Within PBE, intermetallic RuRhNiAl (F-43m, #216) (remark: doubtful) is found to have a unit-cell volume of 210.9 Å³ and a number of atoms in the cell of 16.

intermetallic Mg₁₃In₃ (Amm2, #38) was studied in r2SCAN, where its unit-cell volume equals 726.1 Å³ and its number of atoms in the cell equals 32.

Ba₂FeUO₆ (barium iron uranium oxide) (Fm-3m, #225) was studied in PBE, where its unit-cell volume (40 atoms) equals 601.6 Å³.

Within PBEsol, Ba₄CaSe₅ (barium calcium selenide) (R-3m, #166) is found to have a unit-cell volume (hexagonal axes) of 990.3 Å³ and a number of formula units Z of 3.